Q: What does DFT-LDA give for Co₃Ir in Pmm2, no. 25?
A: The magnetic moment is 4.13 μB per formula unit.

Q: What does r2SCAN meta-GGA give for LuHf₂TaO₈ in I-42m, no. 121?
A: The total spin moment per formula unit is 0.00 μB.

Task: estimate the DFT (PBE) result for NiMnSb₂O₆ in R3, no. 146.
Answer: total magnetic moment 1.0 μB per formula unit

Q: What does r2SCAN meta-GGA give for Ru₂Co₂PdNi₃ in Pmm2, no. 25 (remark: another spin order may be lower)?
A: The total spin moment is 9.87 μB/formula unit.

Task: estimate the r2SCAN+rVV10 result for Cu₂AlBS₄ in I-4, no. 82.
Answer: total spin moment 0.00 μB per formula unit

Q: What does PBEsol+SOC give for RuFeP2 in P21/m?
A: The net moment m per formula unit is 0.25 μB.

Task: estimate the DFT-LDA result for IrF₄ in Fdd2, no. 43.
Answer: total magnetic moment per formula unit 1.0 μB

Q: What does r2SCAN+U give for SrTiO2 in R-3?
A: The total magnetic moment is 0.00 μB/formula unit.

Task: estimate the HISS result for MnTiF₆ in P-1, no. 2.
Answer: magnetic moment per formula unit 0.00 μB

Task: estimate the r2SCAN meta-GGA result for Cu₅Ti₆Ta₆O₂₉(OH) in P1, no. 1.
Answer: total magnetization 0.00 μB per formula unit

Q: What does DFT-LDA give for NaBiNb₂S₄ in R-3m, no. 166?
A: The total magnetization is 0.00 μB per formula unit.

Q: What does r2SCAN meta-GGA give for Fe₃Ni₅B₄ in Pm, no. 6 (remark: another spin order may be lower)?
A: The magnetic moment is 8.42 μB/formula unit.